DFT results

Within AFQMC on cohesion (with the RPA's size correction), Ca2MgO3 (space group P-3m1) is found to have an AFQMC atomization energy per atom of 5.31 eV per atom and a relative correlation contribution to the cohesive energy of 33 %.
Within r²SCAN, Sr$_5$Ge$_2$N$_6$ (space group C2/c) is found to have a formation energy from the elements of -0.8 eV per atom.
Within r²SCAN+U+rVV10, Cu2FeI4 (space group I-42m) is found to have a net spin moment of 0.0 Bohr magnetons per atom.
Tc$_2$WSc (space group Fm-3m) was studied in r²SCAN (remark: the magnetic order is undecided), where its maximum local moment m$_{max}$ equals 0.15 μB, its μ$_{0M}$ equals 0.05 T, its modulus of the electron spin polarization P(E$_F$) equals 6 % and its E(lowest non-FM order) − E(FM) equals 1 meV per magnetic atom.
Mn$_2$Ca$_3$O$_7$ (space group Cmc2$_1$) was studied in r²SCAN+U shifted to the HSE06 gap, where its long-wavelength refractive index equals 2.34, its high-frequency relative permittivity equals 5.46, its refractive index at 589 nm equals 2.51, its optical birefringence (λ → ∞) equals 0.025, its optical birefringence at 589 nm equals 0.082 and its direct absorption onset at α = 1 μm⁻¹ equals 2.81 eV.
Al$_4$Au$_3$La$_2$Si (space group P-4m2) was studied in r²SCAN, where its mass per unit volume equals 8.15 g/cm3.
Ac2Ir5B4 (space group Fmmm) was studied in r²SCAN, where its mean imaginary dielectric constant ε₂ due to interband transitions at wavelengths of 800 to 2500 nm equals 18.
C6H13N3O2S (space group P-1) was studied in r²SCAN+rVV10, where its electric field gradient V$_{zz}$ at S equals -20.1 ×10²¹ V/m², its S-site field-gradient asymmetry parameter equals 0.34, its S NQCC (absolute value) equals 33.8 MHz and its highest zero-field quadrupole resonance frequency of the S nuclei equals 17.2 MHz.
GaFeV$_6$ (space group Pm-3) was studied in r²SCAN+SOC, where its orbital moment μ$_L$ of V for spins parallel to the a axis equals -0.008 μB and its orbital moment μ$_L$ of Fe for spins parallel to the a axis equals 0.032 μB.
Within r²SCAN+rVV10, the P-3m1 PtTe$_2$ (0001)/Fm-3m GeTe (111) interface (remark: this method failed a lab check: work of separation) is found to have a work of interfacial separation of 0.578 J/m2.
The (11-20) surface of In3AlAs4 (space group P3m1) (10.5 Å film) was studied in optPBE-vdW, where its surface ionization potential equals 5.2 eV.
A (001)-oriented surface of CoYGe$_2$ (space group Cmcm) (terminated by CoYGe2 over CoYGe2) was studied in r²SCAN, where its outward relaxation of surface Y atoms relative to the slab center equals -0.21 Å and its outward relaxation of surface Co atoms relative to the slab center equals 0.00 Å.
Within rVV10, WHfSe$_4$ (space group C2/m) is found to have a bulk elastic modulus of 40 GPa.
the I4/mcm Fe$_2$B (001)/Pm-3m TbZn (110) interface, coincidence cell 2 was studied in r²SCAN+rVV10, where its work of interfacial separation equals 3.37 J/m2, its smallest cross-interface atomic separation equals 2.15 Å and its contact potential difference (CPD) equals 1.78 eV.
RuMnCaO$_6$ (space group P312) (at 300 K) was studied in r²SCAN+U (remark: metallic, and in good metals electrons carry most of the heat; the lattice part leaves out scattering by electrons, so may be too high), where its lattice contribution to the thermal conductivity parallel to a equals 6.3 W m-1 K-1, its b-direction phonon thermal conductivity k$_{ph}$ equals 6.3 W m-1 K-1 and its κ$_{lat}$ (c axis) equals 3.1 W m-1 K-1.
Co$_4$Fe (space group I4/mmm) was studied in r²SCAN, where its hyperbolic window width equals 0.00 eV and its mean imaginary dielectric constant ε₂ due to interband transitions at wavelengths of 800 to 2500 nm equals 22.